DFT results

Compound  Space group  Functional  Result
thiospinel NiRh2S4  -  r2SCAN meta-GGA  isochoric molar heat capacity at 50 K 25.9 J/(mol K); isochoric molar heat capacity at 100 K 77.0 J/(mol K); isochoric molar heat capacity at 200 K 135.1 J/(mol K); isochoric molar heat capacity at 298 K 154.7 J/(mol K); isochoric molar heat capacity at 600 K 169.4 J/(mol K); isochoric molar heat capacity at 1000 K 172.9 J/(mol K)
Fe1 Pt2 Rh1  P4/mmm  r2SCAN meta-GGA  energy above the ground-state hull 0.0 meV/atom; cohesive energy of the solid 5.64 eV/atom; Fermi-level density of states 0.63 per eV per atom; γ_band 5.96 mJ/(mol K²); theoretical density 15.95 g/cm3; formation energy E_f calculated with spin–orbit coupling (SOC) -0.262 eV/atom
O5 Re1 Sm2  P4/n  r2SCAN meta-GGA  vibrational entropy S_vib at T = 50 K 13.6 J/(mol K); vibrational entropy S_vib at T = 100 K 48.0 J/(mol K); vibrational entropy S_vib at T = 200 K 118.4 J/(mol K); vibrational entropy S_vib at T = 298 K 176.0 J/(mol K); vibrational entropy S_vib at T = 600 K 298.4 J/(mol K); vibrational entropy S_vib at T = 1000 K 396.0 J/(mol K)
Sc6AgAl3  P21/m  r2SCAN meta-GGA  energy above the ground-state hull 41 meV/atom; cohesive energy of the solid 4.12 eV/atom; Fermi-level density of states 0.63 per eV per atom; γ_band 15.0 mJ/(mol K²); theoretical density 3.70 g/cm3
Cd2 Cu1 In1 S4  I-42m  r2SCAN+rVV10, harmonic  r2SCAN ratio of the top to the bottom of the first phonon gap (1 if gapless) 1.56; zero-point energy (ZPE) calculated with r2SCAN 34.2 meV/atom; vibrational entropy S_vib at 298 K (r2SCAN) 277.6 J/(mol K)
Dy4 F1 Na5 O16 Si4  I-4  r2SCAN meta-GGA  isochoric molar heat capacity at 50 K 93 J/(mol K); isochoric molar heat capacity at 100 K 258 J/(mol K); isochoric molar heat capacity at 200 K 453 J/(mol K); isochoric molar heat capacity at 298 K 552 J/(mol K); isochoric molar heat capacity at 600 K 678 J/(mol K); isochoric molar heat capacity at 1000 K 720 J/(mol K)
Mo1 V1  Pm-3m  DFT (PBEsol)  α_V/3 (300 K) 6.135 10⁻⁶/K; Grüneisen coefficient at a temperature of 300 K 1.636; isobaric heat capacity at 300 K 46.76 J/(mol K); entropy at 298.15 K 52.70 J/(mol K)
AgC2N3  P3121  r2SCAN+rVV10  isochoric molar heat capacity at 50 K 34.8 J/(mol K); isochoric molar heat capacity at 100 K 60.0 J/(mol K); isochoric molar heat capacity at 200 K 85.8 J/(mol K); isochoric molar heat capacity at 298 K 100.8 J/(mol K); isochoric molar heat capacity at 600 K 121.8 J/(mol K); isochoric molar heat capacity at 1000 K 134.4 J/(mol K)
Na2 Pa1 Pd2 S4  C2/m  r2SCAN meta-GGA  energy above the ground-state hull 61 meV/atom; cohesive energy of the solid 4.42 eV/atom; Fermi-level density of states 0.15 per eV per atom; γ_band 3.15 mJ/(mol K²); theoretical density 5.56 g/cm3; formation energy E_f calculated with spin–orbit coupling (SOC) -1.249 eV/atom
Ca2TeO5  C2/c  r2SCAN meta-GGA  vibrational entropy S_vib at T = 50 K 6.4 J/(mol K); vibrational entropy S_vib at T = 100 K 32.8 J/(mol K); vibrational entropy S_vib at T = 200 K 95.2 J/(mol K); vibrational entropy S_vib at T = 298 K 150.4 J/(mol K); vibrational entropy S_vib at T = 600 K 269.6 J/(mol K); vibrational entropy S_vib at T = 1000 K 367.2 J/(mol K)
Al3 Fe4 W1  P4/mmm  r2SCAN meta-GGA  energy above the ground-state hull 91 meV/atom; cohesive energy of the solid 4.79 eV/atom; Fermi-level density of states 0.51 per eV per atom; γ_band 9.60 mJ/(mol K²); theoretical density 7.94 g/cm3; formation energy E_f calculated with spin–orbit coupling (SOC) -0.114 eV/atom
W3Mo  Immm  r2SCAN meta-GGA  energy above the ground-state hull 2 meV/atom; cohesive energy of the solid 7.39 eV/atom; Fermi-level density of states 0.40 per eV per atom; γ_band 3.80 mJ/(mol K²); theoretical density 16.97 g/cm3; formation energy E_f calculated with spin–orbit coupling (SOC) 0.005 eV/atom
Co1 Mg14 O16 Zn1  P4/mmm  r2SCAN+U  isochoric molar heat capacity at 50 K 22 J/(mol K); isochoric molar heat capacity at 100 K 147 J/(mol K); isochoric molar heat capacity at 200 K 442 J/(mol K); isochoric molar heat capacity at 298 K 595 J/(mol K); isochoric molar heat capacity at 600 K 739 J/(mol K); isochoric molar heat capacity at 1000 K 778 J/(mol K)
Ga1 In2 Y2  C2/m  r2SCAN meta-GGA  energy above the ground-state hull 67 meV/atom; cohesive energy of the solid 3.79 eV/atom; Fermi-level density of states 0.62 per eV per atom; γ_band 7.30 mJ/(mol K²); theoretical density 6.36 g/cm3
Al1 Cu3 S4  I-42m  r2SCAN meta-GGA  energy above the ground-state hull 11 meV/atom; cohesive energy of the solid 4.02 eV/atom; Fermi-level density of states 0.80 per eV per atom; γ_band 15.04 mJ/(mol K²); theoretical density 4.01 g/cm3
Au2 Pd7  P-31m  r2SCAN meta-GGA  energy above the ground-state hull 17 meV/atom; cohesive energy of the solid 3.98 eV/atom; Fermi-level density of states 1.09 per eV per atom; γ_band 23.22 mJ/(mol K²); theoretical density 13.54 g/cm3; formation energy E_f calculated with spin–orbit coupling (SOC) -0.040 eV/atom